Simulation summary

HSE06+D3 predicts that CuInGeS4 (I-4) has a conventional cell volume (Z = 2) of 299.6 Å³.

HSE06+D3 gives rhombohedral BeSe (beryllium selenide) (R3m, rhombohedral) a conventional cell volume (hexagonal axes, 30 atoms) of 491.1 Å³ and a volume per atom of 16.37 Å³.

SG4 predicts that tetragonal Sr₃MgIn₂ (P4/mmm, tetragonal) has a conventional cell volume of 200.6 Å³ and a number of atoms in the cell of 6.

AM05 predicts that cubic Co₂CuSn (Fm-3m, cubic) has a conventional cell volume (Z = 4) of 202.5 Å³ and a volume per atom of 12.65 Å³.

r2SCAN+rVV10 gives alpha-ditungsten carbide (P-3m1, trigonal) a conventional cell volume of 37.23 Å³ and a number of formula units Z of 1.

PBEsol gives tetragonal Zr₄CoPt (I422, tetragonal) a conventional cell volume of 224.0 Å³ and a number of atoms in the cell of 12.

PET-OMat-S (machine-learned potential) predicts that AgCuF3 (Pm-3m) has a conventional cell volume (5 atoms) of 64.66 Å³.

r2SCAN predicts that cubic LiCa₂Pt (Fm-3m, cubic) has a conventional cell volume of 366.1 Å³ and a number of atoms in the cell of 16.

r2SCAN+D3(BJ) predicts that monoclinic Sc₄AlGaN₆ (C2/m, monoclinic) has a conventional cell volume of 251.5 Å³ and a number of atoms in the cell of 24.

r2SCAN gives Zr7N8 (P-1) a conventional cell volume (Z = 1) of 189.8 Å³ and a volume per atom of 12.65 Å³.

r2SCAN predicts that ScIrCo4 (F-43m) has a conventional cell volume of 305.5 Å³ and a number of atoms in the cell of 24.

revPBE predicts that GaAlN2 (P3m1) has a conventional cell volume of 45.39 Å³ and a number of atoms in the cell of 4.

r2SCAN gives monoclinic SrZrSi (P2₁/m, monoclinic) a conventional cell volume of 2246 Å³ and a number of atoms in the cell of 78.

r2SCAN gives hexagonal Zr₂Co₃Ga (P6₃/mmc, hexagonal) a conventional cell volume (Z = 2) of 176.3 Å³ and a volume per atom of 14.69 Å³.

PBEsol gives tetragonal silver gallium sulfide a conventional cell volume (16 atoms) of 336.3 Å³.

PET-MAD-S 1.6 (machine-learned potential) predicts that hexagonal TaHfInC (P-6m2, hexagonal) has a conventional cell volume of 132.5 Å³ and a number of formula units Z of 2.